Computed values

Ca$_{2}$PtSnO$_{6}$ (P2$_{1}$/c), point defect V$_{Pt}$, at the defect's most favorable μ limit
functional: r2SCAN with HSE06 band edges
remark: further charges may be stable
formation energy at the VBM for charge state +2: 6.46 eV
formation energy at the VBM for charge state +1: 7.22 eV
formation energy at the VBM for charge state 0: 6.99 eV
formation energy at the VBM for charge state -2: 9.06 eV
formation energy at the VBM for charge state -3: 9.50 eV
formation energy at the VBM for charge state -4: 10.63 eV

ordered HfS$_{0.5}$Te$_{1.5}$ (Pm), point defect As$_{Te}$ (site 2 of 3), 1-in-12 replacement
functional: r2SCAN
density of electronic states g(E) within roughly 0.4 eV on either side of the Fermi level: 0.199 states/eV per atom

Au$_{4}$GaGe (P4/mmm)
functional: r2SCAN
ΔH$_{f}$: 0.01 eV/atom

TaNi3Al2 (P4/mmm)
functional: r2SCAN
DOS at E$_{F}$ with SOC: 0.65 per eV per atom
binding energy per atom relative to free atoms (SOC included): 5.24 eV/atom

TaCo$_{3}$ (P6$_{3}$/mmc)
functional: PBEsol
calculated band gap E$_{g}$: 0.00 eV

LiGaW2O8 (P2/c), F on O's site, site 4g at 0.37 0.38 0.43
functional: r2SCAN with HSE06 band edges
(+/0) donor level above the valence band: 3.69 eV
(+/0) donor level below the conduction band: 0.99 eV

AgMgCl$_{4}$ (P2$_{1}$/c)
functional: r2SCAN+rVV10
density of states effective mass of holes: 5.4 m_e
300 K effective density of valence-band states N$_{V}$: 3.2e+20 cm⁻³
valence-band separation E$_{v1}$ − E$_{v2}$ within the VBM spin channel: 0.00 eV

CsBr$_{2}$ (C2/m)
functional: r2SCAN
calculated band gap E$_{g}$: 2.22 eV

V$_{3}$Co$_{9}$Si$_{4}$ (Pm$\bar{3}$m)
functional: PBEsol
shear modulus G: 54 GPa
E: 151 GPa

TaWMo$_{2}$ (Imm2)
functional: r2SCAN
principal EFG component V$_{zz}$ at the Ta site: 2.53 ×10²¹ V/m²
(V$_{xx}$ − V$_{yy}$)/V$_{zz}$ at the Ta site: 0.06
abs(C$_{Q}$) for Ta: 194 MHz
maximum tantalum nuclear quadrupole resonance (NQR) frequency: 41.6 MHz
principal EFG component V$_{zz}$ at the W site: 1.85 ×10²¹ V/m²
(V$_{xx}$ − V$_{yy}$)/V$_{zz}$ at the W site: 0.67

Ni$_{3}$In (P6$_{3}$/mmc), Ta in dilute solid solution
functional: r2SCAN
remark: it replaces In
solution energy E$_{sol}$ at solute saturation: -0.05 eV
misfit volume ΔV: -3.9 Å³ per solute atom

LaYGaSi (Amm2)
functional: r2SCAN
total magnetic moment per atom: 0.15 μ_B/atom

K2RaPtO4 (I-4m2)
functional: r2SCAN
calculated band gap E$_{g}$: 0.00 eV

Cs2TeO3 (P321), holes
functional: r2SCAN + spin-orbit coupling
Seebeck coefficient at 300 K and a carrier concentration of 1e+18 cm⁻³: 723 μV/K
Seebeck coefficient at 300 K and a carrier concentration of 1e+19 cm⁻³: 525 μV/K
Seebeck coefficient at 300 K and a carrier concentration of 1e+20 cm⁻³: 328 μV/K
Seebeck coefficient at 300 K and a carrier concentration of 1e+21 cm⁻³: 138 μV/K

film of antiperovskite Sr$_{3}$BiN(110) on cubic InP(110)
functional: r2SCAN+rVV10
W$_{sep}$: 0.649 J/m^2
shortest film–substrate distance: 2.89 Å
dipole potential step across the interface: -2.39 eV

RbAc$_{2}$CuS$_{4}$ (Cmcm)
functional: r2SCAN+rVV10
mean Bader charge on rubidium atoms: 0.83 e
mean Bader charge on copper atoms: 0.43 e
mean Bader charge on actinium atoms: 2.03 e
mean Bader charge on sulfur atoms: -1.33 e